## I41/amd Sn(101) on P63/mmc Ru2B3(10-11), fit 4
r2SCAN+rVV10 results
work of separation (WoS): 2.49 J/m2
minimum distance across the interface d_min: 2.32 Å
contact potential difference: -0.643 eV

## Mo(110)/BaSiO3(001) interface
r2SCAN+rVV10 results
remark: this method failed a lab check: work of separation
work of separation (WoS): 0.854 J/m2